Calculations on orthorhombic GaSc2AlN4 (Pmmm) with PBEsol yield a volume of the unit cell of 81.29 Å³ and a number of atoms in the cell of 8.

Calculations on tetragonal AuAg2Zn (P4/mmm) with r2SCAN yield a volume of the unit cell of 66.09 Å³ and a number of formula units Z of 1.

Calculations on LaOs2Si2 (I4/mmm) with PBE yield a volume of the unit cell (Z = 2) of 180.4 Å³.

With r2SCAN, we obtain for tetragonal Ca2(HF)2(AsF6)(HF2)2F (P4322) a volume of the unit cell of 893.6 Å³ and a number of atoms in the cell of 80.